Sm₂Mn₁₂P₇ [No. 174] | DFT-r2SCAN | volume 14.4 Å³ per atom
K₄Ce₃ThS₈ [No. 166] | r2SCAN+rVV10 | nearest neighbours (Th–S) 2.82 Å | nearest neighbours (Ce–S) 2.87 Å | nearest neighbours (K–S) 3.18 Å
BaAg₂GeSe₂S₂ [No. 5] | r2SCAN+rVV10 | distance to the next valence band 1.57 eV
KLiNp₂Br₈ [No. 2] | r2SCAN+rVV10 | sizes of spin moments (with spin-orbit coupling, Np) 3.61 μB | net spin moment (with spin-orbit coupling) 7.76 μB per formula unit
WC-type niobium nitride, In in dilute solid solution | DFT-r2SCAN (remark: it replaces Nb; with a chemical potential of -1.63 eV for the replaced atom) | heat of solution from its element 3.56 eV
Nb₃WMo₆ [No. 38] | DFT-r2SCAN (remark: doubtful) | energy of mixing from W2Mo3 and Nb2Mo3 in the I4/mmm structure -13.57 meV/atom
barium phosphate [No. 166], point defect S_O, 6c site (0, 0, 0.33) | DD-RSH-CAM | transition level above valence band (+2/0) 2.87 eV | transition level below conduction band (+2/0) 6.19 eV | transition level above valence band (0/-2) 7.70 eV | transition level below conduction band (0/-2) 1.35 eV
Ba₃AlP₃ [No. 64] | r2SCAN+rVV10 | energy above hull 0.0 meV/atom | cohesive energy 4.26 eV/atom | density 4.17 g/cm³
Ba₄Sr₆PdPt [No. 47], 1/1 SL | MACE-MPA-0 (machine-learned potential) | volume 49.9 Å³ per atom
Ca₃PdAg₂ [No. 123] | DFT-HSE06 | lowest optical phonon at the zone centre (negative if imaginary) 56.43 cm⁻¹
Hf₂NbMn [No. 123] | DFT-r2SCAN | calculated band gap 0.00 eV
PuMnGe [No. 194] | DFT-r2SCAN | states at the Fermi level per eV per atom of its element (Pu 6d) 0.23 | states at the Fermi level per eV per atom of its element (Pu 5f) 3.17 | states at the Fermi level per eV per atom of its element (Mn 3d) 0.25 | states at the Fermi level per eV per atom of its element (Ge 4s) 0.009 | states at the Fermi level per eV per atom of its element (Ge 4p) 0.40